Calculated properties

Task: estimate the r²SCAN result for In3Mg3Rh (space group C2/m, No. 12).
Answer: mean atoms-in-molecules (AIM) charge on Mg 1.49 e, mean atoms-in-molecules (AIM) charge on Rh -1.91 e and mean atoms-in-molecules (AIM) charge on In -0.85 e

Q: What does r²SCAN+U give for Cs2Fe2P3O8F7 (space group Aea2)?
A: The magnetic moment is 0.00 μB/atom.